Computed values

hybrid DFT (HSE06) predicts that NaAsSeS (Cc) has a calculated direct band gap of 1.55 eV.

DFT (r2SCAN) gives CaZnF₄ (I4₁/a) a density of 3.97 g/cm3, a decomposition energy (negative if stable) of 13 meV/atom and an E_coh of 4.58 eV/atom.